{"compound": "BaScCoF7", "space_group": "C2/c", "method": "PBE+U", "cell volume (40 atoms) [Å³]": 584.8, "volume per atom [Å³]": 14.62}
{"compound": "ordered AlIn0.5Ga0.5O3", "space_group": "P-6m2, #187", "method": "r2SCAN meta-GGA", "cell volume (10 atoms) [Å³]": 108.4, "volume per atom [Å³]": 10.84}
{"compound": "TiFeCoAl", "space_group": "P4/nmm", "method": "DFT (PBEsol)", "unit cell volume (8 atoms) [Å³]": 94.64}
{"compound": "titanium silicide Ti2Si5", "space_group": "Cmcm, #63", "method": "r2SCAN meta-GGA", "unit-cell volume (Z = 4) [Å³]": 447.2}
{"compound": "barium tin oxide BaSnO3", "space_group": "R-3c, #167", "method": "DFT (PBEsol)", "unit cell volume (hexagonal axes, 30 atoms) [Å³]": 420.4}
{"compound": "GePb3C3Sn", "space_group": "Amm2, #38", "method": "BEEF-vdW", "unit cell volume [Å³]": 356.3, "number of formula units Z": 2, "volume per atom [Å³]": 22.27}
{"compound": "Na7LiPt8As8S16", "space_group": "P1", "method": "rev-vdW-DF2", "unit-cell volume (40 atoms) [Å³]": 870.4}
{"compound": "Ru2Ni3Al5", "space_group": "Cmmm", "method": "DFT (PBEsol)", "unit cell volume [Å³]": 247.3, "number of formula units Z": 2}
{"compound": "Sb4Te2S", "space_group": "R-3m, #166", "method": "r2SCAN+D4", "cell volume (hexagonal axes, Z = 3) [Å³]": 646.2, "volume per atom [Å³]": 30.77}
{"compound": "Ag2Nb3S6Te", "space_group": "Amm2, #38", "method": "PET-OMAD-S (machine-learned potential)", "unit-cell volume [Å³]": 456.9, "number of formula units Z": 2}
{"compound": "LaB2C4", "space_group": "Cmmm, #65", "method": "r2SCAN meta-GGA", "unit cell volume (Z = 2) [Å³]": 161.1}
{"compound": "Cd2AsI", "space_group": "P3m1", "method": "PET-OMAD-S+D3(BJ) (machine-learned potential)", "volume of the unit cell [Å³]": 124.5, "number of formula units Z": 1, "volume per atom [Å³]": 31.12}